Computed values

Task: estimate the r2SCAN meta-GGA result for HfCo2OsB2 [P6/mmm].
Answer: cell volume V 196.9 Å³ and number of formula units Z 3

Q: What does PET-MAD-S 1.6 (machine-learned potential) give for Ir2PdZn3 [P4/mmm]?
A: The unit-cell volume (Z = 1) is 81.86 Å³.

Task: estimate the revPBE result for monoclinic Ba2TiO4.
Answer: unit cell volume 526.1 Å³ and number of atoms in the cell 28

Q: What does DFT-LDA give for C16H22Br6F2N2Sn [P-1]?
A: The unit cell volume is 551.6 Å³ and the number of formula units Z is 1.

Q: What does r2SCAN+D3(BJ) give for In2S2Se [R-3m]?
A: The cell volume V (hexagonal axes) is 349.9 Å³ and the number of formula units Z is 3.

Task: estimate the HSE12s result for In2B5N6P [R3m].
Answer: conventional cell volume (hexagonal axes) 381.1 Å³ and number of atoms in the cell 42

Task: estimate the AM05 result for Fr2Ga2Sb2O [C2/m].
Answer: cell volume V 441.9 Å³ and number of formula units Z 2

Q: What does r2SCAN meta-GGA give for In3Ga2AlSb6 [C222]?
A: The unit cell volume (Z = 2) is 768.5 Å³ and the volume per atom is 32.02 Å³.